Calculated properties

Formula  Space group  Case  Theory  Result
Ca4PdO6  R-3c  Pd 3d core level, reference: palladium, in space group 225  r2SCAN meta-GGA  binding energy from the valence band top 338.25 eV; binding energy shift 3.17 eV; initial state part of the shift 1.57 eV; screening part of the shift 1.60 eV
Al4SiC4  P63mc  C 1s core level  HSE06 hybrid DFT  binding energy from the valence band top 280.84 eV
BaTi<sub>4</sub>O<sub>9</sub>  Pmmn  Ti 2p core level, reference: titanium, in space group 194  r2SCAN meta-GGA  binding energy from the valence band top 455.04 eV; binding energy shift 1.24 eV; initial state part of the shift -0.63 eV; screening part of the shift 1.87 eV
CaAl<sub>2</sub>O<sub>4</sub>  P2<sub>1</sub>/m  O 1s core level  HSE06 hybrid DFT  binding energy from the valence band top 527.09 eV
SrMoO3  C2/m  Sr 3d5/2 core level  r2SCAN+U  binding energy from the valence band top 133.47 eV
SrSi<sub>2</sub>O<sub>5</sub>  Cmce  O 1s core level, reference: IrO2, in space group 136  r2SCAN meta-GGA  binding energy from the valence band top 529.55 eV; binding energy shift -0.45 eV; initial state part of the shift -3.10 eV; screening part of the shift 2.65 eV